Computed values

SevenNet-l3i5 (machine-learned potential) predicts that CuNiGe4 [R-3m] has a unit cell volume (hexagonal axes, 18 atoms) of 294.6 Å³.

PET-OMat-S (machine-learned potential) predicts that GaInSb2 [No. 156] has a unit cell volume (4 atoms) of 133.5 Å³ and a volume per atom of 33.37 Å³.

r²SCAN predicts that YCs3Br6 [No. 225] has a unit cell volume (Z = 4) of 1869 Å³.

r²SCAN gives GaPtSr [No. 62] a unit cell volume of 262.6 Å³ and a number of atoms in the cell of 12.

rVV10 gives tetradymite Bi2Te2S a unit cell volume (hexagonal axes, 15 atoms) of 491.8 Å³.

rVV10+SOC gives Li4RbCsP2 [No. 25] a unit cell volume of 193.4 Å³ and a number of atoms in the cell of 8.

r2SCAN+U predicts that Y2FeO5 [C2] has a unit cell volume (32 atoms) of 410.6 Å³.

PBEsol gives SrCaTi2O6 [I4mm] a unit cell volume of 234.6 Å³, a number of atoms in the cell of 20 and a volume per atom of 11.73 Å³.

r²SCAN predicts that Zn3SSe2 [No. 36] has a unit cell volume (Z = 4) of 519.4 Å³ and a volume per atom of 21.64 Å³.

r²SCAN predicts that B11 CuTi has a unit cell volume (4 atoms) of 56.40 Å³.

MACE-MPA-0 (machine-learned potential) gives B1 thallium monochloride a unit cell volume (8 atoms) of 279.9 Å³.

PBEsol gives In3AlRu4La2B2 [No. 107] a unit cell volume of 427.4 Å³ and a number of formula units Z of 2.

HSE06 gives ScY3O6 [No. 206] a unit cell volume of 1126 Å³ and a number of atoms in the cell of 80.

PBEsol predicts that H-type lanthanum pyrosilicate has a unit cell volume (Z = 4) of 571.7 Å³.

MACE-MPA-0 (machine-learned potential) gives Sn4In4AuAg3 [No. 215] a unit cell volume of 308.3 Å³ and a number of formula units Z of 1.

r²SCAN predicts that Al2GaN2Sb [No. 4] has a unit cell volume (12 atoms) of 179.3 Å³.

r²SCAN predicts that BaFeAsO6 [P312] (remark: not the ground state) has a unit cell volume (9 atoms) of 121.2 Å³.

r2SCAN+rVV10 gives β-cadmium diphosphide a unit cell volume (Z = 8) of 553.9 Å³.

r²SCAN predicts that ZrAgAl [Cmcm] has a unit cell volume (Z = 4) of 221.1 Å³ and a volume per atom of 18.42 Å³.

r²SCAN predicts that OsLaAs2 [No. 51] has a unit cell volume of 348.3 Å³, a number of atoms in the cell of 16 and a volume per atom of 21.77 Å³.

r²SCAN gives Ti3Cs2Te6 [No. 162] a unit cell volume of 384.8 Å³ and a number of formula units Z of 1.

RPBE predicts that WHfO4 [No. 65] has a unit cell volume (Z = 2) of 149.2 Å³ and a volume per atom of 12.43 Å³.

PET-OMAD-S (machine-learned potential) gives AgGaTe2 (silver gallium ditelluride) [No. 122] a unit cell volume (Z = 4) of 480.0 Å³ and a volume per atom of 30.00 Å³.

vdW-DF-cx predicts that Ca3S2Br2 [No. 166] has a unit cell volume (hexagonal axes) of 554.2 Å³, a number of formula units Z of 3 and a volume per atom of 26.39 Å³.

r²SCAN gives Ir2ZrMg2 [No. 92] a unit cell volume (20 atoms) of 346.4 Å³.

SCAN+rVV10 predicts that B2 CuY has a unit cell volume of 40.68 Å³, a number of atoms in the cell of 2 and a volume per atom of 20.34 Å³.

PET-OMat-S (machine-learned potential) gives Pt3GeSi2 [No. 8] a unit cell volume of 199.4 Å³ and a number of formula units Z of 2.

MACE-MPA-0 (machine-learned potential) gives CdP2O6 (cadmium metaphosphate) [No. 15] a unit cell volume (Z = 4) of 488.3 Å³ and a volume per atom of 13.56 Å³.

r²SCAN predicts that BaGe3O4 [No. 190] has a unit cell volume of 271.8 Å³, a number of atoms in the cell of 16 and a volume per atom of 16.99 Å³.

PBEsol predicts that Si3Ge2Sn [P3m1] has a unit cell volume of 276.9 Å³ and a number of formula units Z of 2.

r2SCAN+SOC gives Al4YSr [No. 216] a unit cell volume (24 atoms) of 519.2 Å³.

GFN1-xTB (tight binding) gives InAl3As4 [R3m] a unit cell volume (hexagonal axes) of 545.6 Å³ and a number of formula units Z of 3.